Calculated properties

Formula	Symmetry	Case	Theory	Electronic heat capacity coefficient γ [mJ/(mol K²)]
trigonal Fe$_{3}$Al$_{2}$Sn	P$\bar{3}$m1	-	PBEsol+DMFT	31.038
hexagonal La$_{2}$NiCuGe$_{2}$	P$\bar{6}$m2	-	PBEsol+DMFT	6.342
hexagonal W$_{2}$Ir$_{3}$Co$_{3}$	P$\bar{6}$m2	+1.5% (11$\bar{2}$0) biaxial strain, out-of-plane dimension fixed	PBEsol+DMFT	27.672
tetragonal CrP	I4$_{1}$md	-	PBEsol+DMFT	6.846
orthorhombic NbPdSi	Pnma	[100] axis strained by +2%, remaining dimensions unchanged	PBEsol+DMFT	4.668
B2 TiRu	Pm$\bar{3}$m	-	PBEsol+DMFT	1.316
hexagonal Y$_{3}$Pt$_{2}$NiGa$_{3}$	P$\bar{6}$2m	-	PBEsol+DMFT	16.317
PtNi2	-	(010) film, about 11 Å thick, with Pd for the outermost Ni	PBEsol+DMFT	25.896
trigonal Pt$_{7}$Ni$_{2}$	P$\bar{3}$1m	ε$_{biax}$ = +1.6% in the (11$\bar{2}$0) plane	PBEsol+DMFT	62.019
monoclinic CoInNi$_{4}$	Pm	-	PBEsol+DMFT	92.82
MoGa	I41/amd	-	PBEsol+DMFT	3.090
trigonal Sc$_{2}$TiN$_{3}$	P$\bar{3}$m1	-	PBEsol+DMFT	3.228